With r2SCAN+rVV10, we obtain for cubic ordered Mg₀.₇₅Cd₀.₂₅Se (P-43m) a 50 K vibrational entropy of 10.4 J/(mol K), a 100 K vibrational entropy of 26.2 J/(mol K), a 200 K vibrational entropy of 51.8 J/(mol K), a 298 K vibrational entropy of 69.6 J/(mol K), a 600 K vibrational entropy of 103.2 J/(mol K) and a 1000 K vibrational entropy of 128.4 J/(mol K). With r2SCAN meta-GGA, we obtain for cubic MgTiAgAu (F-43m) a hull distance of 91 meV/atom, a cohesion energy of 3.46 eV per atom, a Fermi-level density of states of 0.56 per eV per atom, a bare Sommerfeld coefficient of 5.28 mJ/(mol K²), a ρ of 9.13 g/cm³ and a ΔE_f with SOC of -0.305 eV per atom. With PBEsol+DMFT, we obtain for tetragonal LaRhZnGe₂ (I-4m2) a γ_el of 5.875 mJ/(mol K²). With r2SCAN meta-GGA, we obtain for MgCdSi2As4 (I-4) an isochoric molar heat capacity at 50 K of 52.8 J/(mol K), an isochoric molar heat capacity at 100 K of 105.6 J/(mol K), an isochoric molar heat capacity at 200 K of 160.0 J/(mol K), an isochoric molar heat capacity at 298 K of 179.2 J/(mol K), an isochoric molar heat capacity at 600 K of 194.4 J/(mol K) and an isochoric molar heat capacity at 1000 K of 197.6 J/(mol K).